Computed values

Within HSE06, on the structure from r²SCAN, of the electrons alone, Pb<sub>2</sub>GaF<sub>7</sub> (Fm-3m) is found to have a refractive index n (HSE06) of 1.911 and a birefringence Δn calculated with HSE06 of 0.000.

Within HSE06, on the structure from r²SCAN, of the electrons alone, at long wavelengths, Tl<sub>2</sub>SrO<sub>2</sub> (P-3m1) is found to have a refractive index n (HSE06) of 2.419 and a birefringence Δn calculated with HSE06 of 0.199.

Within HSE06, on the structure from r²SCAN, of the electrons alone, at long wavelengths, KScSe<sub>2</sub> (R-3m) is found to have a refractive index n (HSE06) of 2.328 and a birefringence Δn calculated with HSE06 of 0.372.

LuGeF7 (P21) was studied in HSE06, on the structure from r²SCAN, of the electrons alone, at long wavelengths, where its refractive index n (HSE06) equals 1.468 and its birefringence Δn calculated with HSE06 equals 0.009.

Within HSE06, on the structure from r²SCAN, of the electrons alone, at long wavelengths, Rb<sub>2</sub>NaTlF<sub>6</sub> (Fm-3m) is found to have a refractive index n (HSE06) of 1.458 and a birefringence Δn calculated with HSE06 of 0.000.

ZnSc2S4 (Fd-3m) was studied in HSE06, on the structure from r²SCAN, of the electrons alone, at long wavelengths, where its refractive index n (HSE06) equals 2.479 and its birefringence Δn calculated with HSE06 equals 0.000.

Within HSE06, on the structure from r²SCAN, of the electrons alone, at long wavelengths, Ba[BO(OH)2]2 (C2/m) is found to have a refractive index n (HSE06) of 1.552 and a birefringence Δn calculated with HSE06 of 0.149.

TlSbO<sub>3</sub> (Fd-3m) was studied in HSE06, on the structure from r²SCAN+rVV10, of the electrons alone, at long wavelengths, where its refractive index n (HSE06) equals 2.332 and its birefringence Δn calculated with HSE06 equals 0.000.